{"formula": "Pd", "sg": "Fm-3m", "xc": "DFT (LDA)", "density of states within about 0.2 eV of the Fermi level [states/eV per atom]": 2.131, "mean Fermi velocity [10⁵ m/s]": 3.011, "Drude plasma energy (mean over directions) [eV]": 7.510, "resistivity times mean free path, ρλ (mean over directions) [10⁻¹⁶ Ω m²]": 4.047, "measured": "plasma energy = 5.5 eV"}